Computed values

Calculations on AcPuPO2 (Cmcm) with r2SCAN meta-GGA yield a Bader partial charge averaged over Ac sites of 2.21 e, a Bader partial charge averaged over Pu sites of 1.93 e, a Bader partial charge averaged over P sites of -1.54 e and a Bader partial charge averaged over O sites of -1.30 e.
With r2SCAN meta-GGA, we obtain for CsH3 (Cmcm) a shortest H–H bond length of 0.76 Å and a minimum Cs–H interatomic distance of 3.03 Å.
Calculations on CoRe2O8 (P-3m1) with r2SCAN+U+rVV10 yield an in-plane electron effective mass m*ab of 4.7 m₀ and an electron mass parallel to the c-axis of 19 m₀.
With r2SCAN meta-GGA, we obtain for Y4RhGa12 (Im-3m) a minimum Rh–Ga interatomic distance of 2.50 Å, a shortest Ga–Ga bond length of 2.78 Å and a minimum Y–Ga interatomic distance of 3.03 Å.
With r2SCAN meta-GGA, we obtain for MnFe6Ge6 (P6/mmm) a shear modulus of 72.6 GPa, a Young modulus of 182 GPa, a ν of 0.26, a calculated density of 7.76 g/cm3, a B of 125 GPa and a universal anisotropic index of 0.57.
Calculations on a substitutional Hf impurity at the Pr site in Pr2(HPO3)3·H2O (P21/c) (4e site (0.09, 0.21, 0.46)) with r2SCAN with HSE06 band edges (remark: 4f levels left out) yield an ε(1+/1−) − Ev of 5.12 eV, an Ec − ε(1+/1−) of 2.30 eV, an ε(1−/3−) − Ev of 6.21 eV and an Ec − ε(1−/3−) of 1.22 eV.
Calculations on C5H11N13O7 (P-1) with r2SCAN+rVV10 yield a calculated Eg^dir of 2.64 eV.
Calculations on GaSeS (Pmna) with PET-OMat-S (machine-learned potential) (remark: without LO-TO splitting) yield a highest phonon wavenumber at q = 0 (without LO–TO splitting) of 385 1/cm.